Compound & Symmetry & Functional & Result \\
\hline
rock-salt InN & Fm-3m & PBE & conventional cell volume 106.9 Å³; number of atoms in the cell 8 \\
A15 Fe & Pm-3n & PBEsol & conventional cell volume 87.41 Å³; number of atoms in the cell 8 \\
monoclinic lithium zirconium oxide (Li$_{7}$Zr$_{2}$O$_{9}$) & #8 & r2SCAN+rVV10 & conventional cell volume 682.6 Å³; number of formula units Z 4; volume per atom 9.480 Å³ \\
bcc tantalum & - & r²SCAN & conventional cell volume 36.17 Å³; number of atoms in the cell 2; volume per atom 18.09 Å³ \\